{"formula": "Ca8Mg2In", "sg": "Imm2", "xc": "r²SCAN", "width of the hyperbolic frequency range [eV]": 0.00, "mean ε2 over 800–2500 nm (interband only, no Drude term)": 34}
{"formula": "Ho6Ni2Sn", "sg": "Immm", "xc": "r²SCAN", "width of the hyperbolic frequency range [eV]": 0.00, "mean ε2 over 800–2500 nm (interband only, no Drude term)": 38}
{"formula": "Sr2Ni2Rh", "sg": "Immm", "xc": "r²SCAN", "width of the hyperbolic frequency range [eV]": 0.23, "mean ε2 over 800–2500 nm (interband only, no Drude term)": 25}
{"formula": "Rh2PdSb", "sg": "P4/mmm", "xc": "r²SCAN", "width of the hyperbolic frequency range [eV]": 0.00, "mean ε2 over 800–2500 nm (interband only, no Drude term)": 43}
{"formula": "Mg2BiSe", "sg": "R-3m", "xc": "r²SCAN", "width of the hyperbolic frequency range [eV]": 1.00, "mean ε2 over 800–2500 nm (interband only, no Drude term)": 1.4}
{"formula": "SrLaMgIn", "sg": "P4mm", "xc": "r²SCAN", "width of the hyperbolic frequency range [eV]": 0.00, "mean ε2 over 800–2500 nm (interband only, no Drude term)": 37}
{"formula": "BaPd2InSn", "sg": "P4/nmm", "xc": "r²SCAN", "width of the hyperbolic frequency range [eV]": 0.00, "mean ε2 over 800–2500 nm (interband only, no Drude term)": 34}
{"formula": "Mg4CuAg2", "sg": "R-3m", "xc": "r²SCAN", "width of the hyperbolic frequency range [eV]": 0.00, "mean ε2 over 800–2500 nm (interband only, no Drude term)": 46}
{"formula": "Bi2HfF11", "sg": "Ibam", "xc": "r²SCAN", "width of the hyperbolic frequency range [eV]": 0.55, "mean ε2 over 800–2500 nm (interband only, no Drude term)": 2.6}
{"formula": "Ca3Ni7Sn2", "sg": "R-3m", "xc": "r²SCAN", "width of the hyperbolic frequency range [eV]": 0.00, "mean ε2 over 800–2500 nm (interband only, no Drude term)": 43}
{"formula": "Nb2Co3Ge", "sg": "P63/mmc", "xc": "r²SCAN", "width of the hyperbolic frequency range [eV]": 0.00, "mean ε2 over 800–2500 nm (interband only, no Drude term)": 50}
{"formula": "Ga12Al6Sn", "sg": "R-3m", "xc": "r²SCAN", "width of the hyperbolic frequency range [eV]": 0.00, "mean ε2 over 800–2500 nm (interband only, no Drude term)": 120}
{"formula": "Y4AuS2", "sg": "Cmcm", "xc": "r²SCAN", "width of the hyperbolic frequency range [eV]": 0.00, "mean ε2 over 800–2500 nm (interband only, no Drude term)": 26}
{"formula": "Au3InGe", "sg": "P21/m", "xc": "r²SCAN", "width of the hyperbolic frequency range [eV]": 0.00, "mean ε2 over 800–2500 nm (interband only, no Drude term)": 62}
{"formula": "YSc2MgCu4", "sg": "R-3m", "xc": "r²SCAN", "width of the hyperbolic frequency range [eV]": 0.00, "mean ε2 over 800–2500 nm (interband only, no Drude term)": 43}
{"formula": "ScHf4Zr4", "sg": "I4/mmm", "xc": "r²SCAN", "width of the hyperbolic frequency range [eV]": 0.00, "mean ε2 over 800–2500 nm (interband only, no Drude term)": 37}
{"formula": "SrNiIrAs2", "sg": "I-4m2", "xc": "r²SCAN", "width of the hyperbolic frequency range [eV]": 0.00, "mean ε2 over 800–2500 nm (interband only, no Drude term)": 23}
{"formula": "Sc2MgPd4Ga", "sg": "P4/mmm", "xc": "r²SCAN", "width of the hyperbolic frequency range [eV]": 0.00, "mean ε2 over 800–2500 nm (interband only, no Drude term)": 24}
{"formula": "ZrCu2", "sg": "Cmcm", "xc": "r²SCAN", "width of the hyperbolic frequency range [eV]": 0.00, "mean ε2 over 800–2500 nm (interband only, no Drude term)": 34}
{"formula": "SrNiSn", "sg": "C2/m", "xc": "r²SCAN", "width of the hyperbolic frequency range [eV]": 0.00, "mean ε2 over 800–2500 nm (interband only, no Drude term)": 26}
{"formula": "La4P3F", "sg": "Cmmm", "xc": "r2SCAN+rVV10", "width of the hyperbolic frequency range [eV]": 0.00, "mean ε2 over 800–2500 nm (interband only, no Drude term)": 8.2}
{"formula": "La5PTe5", "sg": "C2/m", "xc": "r2SCAN+rVV10", "width of the hyperbolic frequency range [eV]": 0.00, "mean ε2 over 800–2500 nm (interband only, no Drude term)": 3.2}
{"formula": "Li4RhH4", "sg": "I4/m", "xc": "r²SCAN", "width of the hyperbolic frequency range [eV]": 0.70, "mean ε2 over 800–2500 nm (interband only, no Drude term)": 6.2}
{"formula": "LaIrGeO", "sg": "P4/nmm", "xc": "r²SCAN", "width of the hyperbolic frequency range [eV]": 0.38, "mean ε2 over 800–2500 nm (interband only, no Drude term)": 3.7}